Simulation summary

Ti3Zn2Al2 (I4/mmm) by DFT-r2SCAN → cell volume V (Z = 2) 218.3 Å³
Ni2BiSbAs2 (P21) by DFT-PBEsol → cell volume V 219.2 Å³, number of formula units Z 2
UPu6O12 (R-3) by DFT-r2SCAN → cell volume V (hexagonal axes) 868.7 Å³, number of atoms in the cell 57
trippkeite (copper(II) metaarsenite) by r²SCAN+rVV10 → cell volume V (28 atoms) 403.8 Å³